Compound & Space group & Method & Sizes of the largest moments within atomic spheres (Mo) [μB] \\
\hline
LaY$_3$Mo$_4$O$_{14}$ & P$\bar{1}$, No. 2 & HSE06 & 1.14 \\